Simulation summary

Bi2CdO4 (P-1) was studied in r2SCAN, where its ΔHf equals -1.2 eV per atom.
Within HSE06, ZrAgCd2 (P4/mmm) (remark: doubtful: it includes the strain energy of another functional's geometry) is found to have a ΔHf of 0.0 eV per atom.
Nb2PtLi3 (Pmm2) was studied in vdW-DF-cx (remark: doubtful: it includes the strain energy of another functional's geometry), where its ΔHf equals 0.2 eV per atom.
Within r2SCAN, ordered Sr1.5Ca0.5Li (P4/mmm) is found to have a ΔHf of 0.0 eV per atom.